Calculated properties

* LaPtIn₄ (Cmcm): DFT (r2SCAN) mean atomic volume 24.1 Å³ per atom
* EuRhIn₂ (Cmcm): DFT (r2SCAN) (remark: metallic, and in good metals electrons carry most of the heat) bulk modulus divided by modulus of rigidity 2.75, longitudinal wave speed cL 3.45 km s⁻¹, shear-wave speed cs 1.71 km s⁻¹, Debye sound velocity vD 1.92 km s⁻¹, T_Debye 201 K, glass limit of κ_lat 0.47 W m-1 K-1
* samarium oxychloride (R-3m): DFT-PBEsol theoretical density 5.418 g/cc, mean nearest-neighbour distance 2.462 Å, length of lattice vector a 3.877 Å, lattice parameter c 28.51 Å, average Cl-site bond length (10 nearest neighbors) 3.359 Å
* Li₂TaBiSe₆ (R-3): DFT (r2SCAN) mean atomic volume 23.7 Å³ per atom
* C₁₂H₁₆O₂ (P2₁/c): r2SCAN+rVV10 mean atomic volume 7.7 Å³ per atom
* C₈H₁₀K₄O₁₃ (C2): hybrid DFT (HSE06) calculated band gap 6.32 eV
* InB₃N₃P (R3m): HSE12s me* 0.47 m0
* ScAs₃S₆ (P2₁/m), (10-1) surface, outermost layer As, subsurface S and S: r2SCAN+rVV10 specific surface energy 0.21 J/m²
* Ru₃Te₅ (Cm): r2SCAN+rVV10 theoretical density 8.77 g/cc, formation energy ΔEcp relative to the most competing phases 51 meV/atom, cohesive energy (E_coh) 4.41 eV atom⁻¹, density of states at the Fermi level 0.12 per eV per atom
* ordered Rb₀.₅K₀.₅TlBrCl (P2/m): mBEEF heat of formation -1.62 eV atom⁻¹
* Fe₄RhPd (F-43m): DFT (r2SCAN) Drude plasma energy ħΩ_p 4.75 eV, square root of the mean-square Fermi velocity 4.72 ×10⁵ m/s, ρλ 12.8 ×10⁻¹⁶ Ω m², charge-current spin polarization Pj 58 %
* Sr₂PdPt₂ (Immm): DFT (r2SCAN) B0 85 GPa
* SrHTe (R3m): r2SCAN+rVV10 distance to the convex hull 51 meV/atom, cohesive energy (E_coh) 3.57 eV atom⁻¹, theoretical density 4.72 g/cc, formation enthalpy with spin-orbit coupling -1.304 eV atom⁻¹
* AgAl₇ (R-3m), (11-20) surface, 7.2 Å film: HSEsol DOS near EF (about ±0.2 eV) 0.326 states/eV per atom
* Rh₂NiAl₄ (R-3m), (0001) surface, 13.3 Å film: r2SCAN+rVV10 work function 4.40 eV
* LaAl (Pbcm): DFT (r2SCAN) (remark: metallic, and in good metals electrons carry most of the heat) bulk modulus divided by modulus of rigidity 1.58, longitudinal wave speed cL 4.43 km s⁻¹, shear-wave speed cs 2.60 km s⁻¹, Debye sound velocity vD 2.88 km s⁻¹, T_Debye 287 K, glass limit of κ_lat 0.60 W m-1 K-1
* YGaIrO₆ (P-31c): DFT (r2SCAN) distance to the convex hull 34 meV/atom, cohesive energy (E_coh) 5.43 eV atom⁻¹, theoretical density 6.79 g/cc, formation enthalpy with spin-orbit coupling -1.985 eV atom⁻¹
* Yb₃Pd₄Ge₄ (Immm): DFT (r2SCAN) EFG tensor eigenvalue Vzz for Pd -3.88 ×10²¹ V/m², EFG asymmetry parameter η at the Pd site 0.48, magnitude of the Pd quadrupole coupling constant 61.9 MHz, highest nuclear quadrupole resonance frequency of palladium 17.8 MHz
* Cu₂ZnIn₂Se₄S (Cm): DFT (r2SCAN) mean atomic volume 23.5 Å³ per atom
* Sn4SI6 (C2/m): r2SCAN+rVV10 elastic modulus c46 0.4 GPa
* C₁₄H₁₄ClNO₄ (P-1): r2SCAN+rVV10 distance to the convex hull 268 meV/atom, cohesive energy (E_coh) 4.90 eV atom⁻¹, theoretical density 1.56 g/cc
* MgO (100) covered by ScNiBi (110): r2SCAN+rVV10 with HSE06 band edges valence band step from the substrate to the film 4.17 eV, conduction band step from the substrate to the film -2.32 eV
* InGa₂As₃ (Cc): r2SCAN+rVV10 and r2SCAN (remark: signs depend on the cell's orientation) piezo coefficient d11 -1.1 pC/N, piezo coefficient d12 1.1 pC/N, piezo coefficient d13 0.0 pC/N, piezo coefficient d15 -1.9 pC/N, piezo coefficient d24 -1.7 pC/N, piezo coefficient d26 2.2 pC/N
* MnFe₄Pt₂Ni (Pm): DFT-PBEsol (remark: doubtful: it relaxed to a cell whose proportions differ from the given one's by over 8%) heat of formation -0.05 eV atom⁻¹